DFT results

Crystal, Space group, System, Theory, Remark, Result
silver tetrachloroaurate (AgAuCl4), No. 15, "sulfur substitutional on chlorine, frac. coords [0.12, 0.02, 0.41], Wyckoff symbol 8f", r²SCAN+rVV10 with HSE06 band edges, -, no. of unpaired e⁻ (charge +1) 2; no. of unpaired e⁻ (charge 0) 1; no. of unpaired e⁻ (charge -1) 0.00
Hf2MgO5, No. 63, -, DFT-r2SCAN, -, rms displacement of O along the a axis at 298 K 0.094 angstrom; u_rms(O) along b at 298 K 0.074 angstrom; rms thermal displacement of O atoms parallel to c at 298 K 0.075 angstrom
CrB-type PtNd, -, -, DFT-r2SCAN, -, second-order elastic constant C11 128 GPa; second-order elastic constant C12 70.5 GPa; second-order elastic constant C13 85.6 GPa; second-order elastic constant C22 151 GPa; second-order elastic constant C23 88.2 GPa; second-order elastic constant C33 135 GPa
GaAlN2, No. 115, superlattice with 3/3 periodicity, DFT-PBEsol, -, directionally averaged lattice thermal conductivity κL at room temperature 93.50 W/m·K; lattice thermal conductivity κ⊥ (normal to c) at room temperature 115.4 W/m·K; c-axis phonon thermal conductivity κph at room temperature 49.73 W/m·K; mean κ_lat of the monoisotopic crystal at room temperature 101.5 W/m·K
Al4GaP4As, No. 160, +2.4% [0001]/[11-20] shear strain, DFT-r2SCAN, -, onset of the high-absorption region (α ≥ 10/μm) 3.462 eV; reflectance at 589 nm 26.61 %; optical constant n at 589 nm 3.131; optical extinction coefficient at a wavelength of 589 nm 0.001; optical constant n at 193 nm 1.618; optical extinction coefficient at a wavelength of 193 nm 3.005
HfBiCa2O6, No. 146, -, DFT-r2SCAN, -, second-order elastic constant C15 4.4 GPa
InAlBa2O5, No. 42, -, DFT-PBEsol, doubtful: the cell and its end members may not have kept one structure, alloy formation enthalpy from the I-42m parent compounds Ba2In2O5 and Ba2Al2O5 -5.582 meV atom⁻¹
Ag3YCa2, No. 65, -, DFT-r2SCAN, -, spectral width of the indefinite-permittivity range 0.00 eV; average interband dielectric loss factor ε″ over the 800–2500 nm band 23
Ta3Lu2Ba6TlO18, No. 12, -, DFT-HSE06, -, calculated band gap including spin-orbit coupling 4.27 eV
AlAgTeSe, No. 24, holes in the valence band, HSE06 with spin–orbit coupling, -, "Seebeck coefficient (1e+18 cm⁻³ doping, 600 K) 637 uV/K; Seebeck coefficient (1e+19 cm⁻³ doping, 600 K) 441 uV/K; Seebeck coefficient (1e+20 cm⁻³ doping, 600 K) 262 uV/K; Seebeck coefficient (1e+21 cm⁻³ doping, 600 K) 126 uV/K"
potassium lead chloride (KPb2Cl5), No. 14, -, r²SCAN+D4, it relaxed far from the starting structure, bulk elastic modulus 27 GPa
Rh3CaSi2, No. 74, -, DFT-r2SCAN, -, EFG Vzz (Ca) 2.27 ×10²¹ V/m²; EFG asymmetry parameter η at the Ca site 0.32; absolute value of the nuclear quadrupole coupling constant of calcium 2.24 MHz; highest-frequency Ca NQR line 0.474 MHz; EFG Vzz (Si) -3.59 ×10²¹ V/m²; EFG asymmetry parameter η at the Si site 0.62
GaMnPd2, No. 225, -, rVV10, -, cell volume per atom 15.2 Å³/atom
AlTi2O, No. 194, -, GAM, -, density of states N(E) averaged over approximately EF ± 0.2 eV 0.677 states/eV per atom
RbSr2BiO5, Immm, "(100) surface, 8.5 Å film", DFT-PBEsol, -, surface ionisation energy 4.22 eV
Zr3SrN4, No. 166, -, DFT-r2SCAN, -, second-order elastic constant C11 398 GPa; second-order elastic constant C12 108 GPa; second-order elastic constant C13 110 GPa; second-order elastic constant C33 397 GPa; second-order elastic constant C44 138 GPa; second-order elastic constant C14 -17.2 GPa
Zn2Ba2B6O13, No. 2, -, DFT-r2SCAN, -, B–O nearest-neighbor distance 1.35 angstrom; Zn–O nearest-neighbor distance 1.93 angstrom; Ba–O nearest-neighbor distance 2.72 angstrom
Sn3Ca3Sr4N2, No. 65, -, DFT-r2SCAN, -, average interband dielectric loss factor ε″ over the 800–2500 nm band 7.9
GaDy3S6, No. 36, T = 300 K, DFT-r2SCAN, -, phonon thermal conductivity in the a direction inside one 100 nm grain 2.0 W/m·K; κL along b in a single 100 nm grain 1.6 W/m·K; lattice contribution to the thermal conductivity along c within one grain of size 100 nm 2.2 W/m·K
Mn3SeS3, I-43m, -, r²SCAN with spin–orbit coupling, -, Mn orbital moment for magnetization along the a axis 0.004 μ_B; Se orbital moment for magnetization along the a axis 0.015 μ_B
Ga2Al5, C2/c, -, DFT-r2SCAN, -, CIELAB lightness L* 97; a* coordinate in CIELAB color space 0.00; CIELAB b* 0.00; chroma in the CIE L*a*b* colour space 0.00
Sn2Ge4Te7, R-3m, -, r²SCAN+rVV10, -, "optical dielectric constant (real part, 633 nm) 19; imaginary part of the dielectric function at 633 nm 50"
Ca2WAl, Cmcm, -, DFT-r2SCAN, the magnetic order is undecided, maximum local magnetic moment 0.03 μ_B; volume magnetization μ0M 0.01 T; Fermi-level spin polarization magnitude 2 %
Sr2Ni2ZrS5, C2/m, -, DFT-r2SCAN, -, bulk elastic modulus 63 GPa
TcCs3N3, No. 12, -, r²SCAN+rVV10, -, electron effective mass m* 0.84 m₀
MnCuF6, No. 2, -, r²SCAN+U, -, maximum integrated spin magnetization within an atomic sphere 2.51 μ_B
(011) GaBa3S4Br surface, No. 62, "outermost layer Br, subsurface Ba, from the bulk band edges", r²SCAN+rVV10, -, surface EA 1.14 eV
tantalum-oxygen glass (28.6 at.% Ta and 71.4 at.% O), -, iron substitutional on tantalum, DFT-HSE06, this method failed its lab check; a learned potential made the glass; the carrier often lies away from the defect, standard deviation of the (-3/-4) charge transition level above the VBM across sites 0.20 eV
In3Te4, No. 166, "tungsten substitutional on indium (site 1 of 2), 1 out of 12", DFT-r2SCAN, -, density of states N(E) averaged over approximately EF ± 0.4 eV 0.393 states/eV per atom
VAl2BeO6, No. 14, -, r²SCAN+U, -, formation energy per atom -3.05 eV atom⁻¹
V2SiTe4, No. 2, -, r²SCAN+rVV10, -, sliding barrier ΔE_slide 1.80 meV/Å²
SnSe/MoSeS vdW heterojunction, -, -, r²SCAN+rVV10 with HSE06 band edges, this method failed a lab check: barrier for holes, hole barrier from MoSeS into SnSe -1.397 eV